Y₂CrAlC (P4/mmm, tetragonal) | r2SCAN with spin–orbit coupling | magneto-crystalline anisotropy energy density K_MCA: -0.30 MJ/m³ | MAE: -0.18 meV per magnetic atom